Calculated properties

## SrAsO3 (P1)
DFT (r2SCAN) results
main Raman peak position: 865 cm^-1
Raman peak area percent (strongest line): 13
absolute Raman scattering efficiency of the strongest line: 43 ×10⁻⁹ per cm per sr
total Raman scattering efficiency S: 340 ×10⁻⁹ per cm per sr
mean optical dielectric constant: 2.99